Calculated properties

Q: What does r2SCAN meta-GGA give for LiScSb [#216]?
A: The volume of the unit cell is 246.0 Å³, the number of formula units Z is 4 and the volume per atom is 20.50 Å³.

Q: What does DFT (PBEsol) give for BiAgO2 [P63/mmc]?
A: The unit cell volume is 148.4 Å³, the number of formula units Z is 2 and the volume per atom is 18.55 Å³.

Q: What does DFT (PBEsol) give for MnCo3 [P4/mmm]?
A: The unit-cell volume (8 atoms) is 87.67 Å³.

Q: What does vdW-DF3-opt2 give for InAl2PAs2 [#71]?
A: The unit cell volume (Z = 2) is 231.7 Å³ and the volume per atom is 19.31 Å³.